Calculated properties

RuPdAg2F8 [P-1, #2] / r2SCAN meta-GGA / mean Bader atomic volume of silver: 18.9 Å3 / mean Bader atomic volume of palladium: 19.1 Å3 / mean Bader atomic volume of ruthenium: 10.6 Å3 / mean Bader atomic volume of fluorine: 13.3 Å3
TiO2 [I4/mmm, #139] / r²SCAN + spin-orbit coupling / VB spin splitting: 0.00 meV / VB spin-splitting coefficient α: 0.00 eV Å / spin splitting of the conduction band: 0.00 meV / spin-splitting parameter α of the conduction band: 0.00 eV Å
ZnAuPtMn [I-4m2, #119] / r2SCAN meta-GGA / mean Bader atomic volume of manganese: 10.4 Å3 / mean Bader atomic volume of platinum: 20.2 Å3 / mean Bader atomic volume of gold: 19.4 Å3 / mean Bader atomic volume of zinc: 11.1 Å3
Mg2Ca3Ba2 [Cmmm, #65] / r²SCAN+rVV10 (remark: the magnetic order is undecided) / magnetic moment per atom: 0.04 μB/atom
BaSiO3 [C2/c, #15] / r2SCAN meta-GGA / theoretical density: 4.14 g/cc / formation energy ΔE_cp relative to the most competing phases: -20 meV per atom / atomization energy per atom: 6.29 eV per atom; vs experimental value: BaSiO3 (P212121): density 4.4 g/cm³
BeTe [F-43m, #216] / HSE06+D3 / magnetic moment per atom: 0.00 μB/atom
MnAuF6 [C2/c] / r²SCAN+U / EFG tensor eigenvalue V_zz for Mn: 2.04 ×10²¹ V/m² / Mn-site field-gradient asymmetry parameter: 0.15 / abs(C_Q) for Mn: 16.3 MHz / highest-frequency Mn NQR line: 4.87 MHz
Al2B2P3As [P3m1, #156], (11-20)-oriented surface, 7.0 Å thick film / HSE06 hybrid DFT / avg. NN distance r_NN: 2.086 angstrom / z_max − z_min of the slab's atomic positions: 6.753 angstrom / closest atom–atom distance: 1.859 angstrom
PdPBr3 [C2/m, #12] / r²SCAN+rVV10 / V/N: 29.8 Å^3/atom
Rb2Hg2SnTe4 [C2/m], In on Sn's site, in the growth that favours it most / r²SCAN+rVV10 with HSE06 band edges (remark: further charges may be stable) / E_form at the VBM (q = +1): 0.26 eV
CrFrS2 [R-3m, #166], FM configuration / DFT (PBEsol) / highest spin magnetic moment among all atomic sites: 2.750 μ_B
MoInO4 [Cmmm, #65] / r²SCAN+U / specific heat at constant volume at 298 K: 0.413 J/g·K